Simulation summary

Compound	Space group	Method	Film's extinction coefficient k at 248 nm	Film's refractive index n at 248 nm
rhombohedral Ni4As3Se5	R3	r2SCAN+rVV10, with independent particles	2.23	1.83
BaPd2O4	I41/a	r2SCAN, with independent particles	0.90	1.74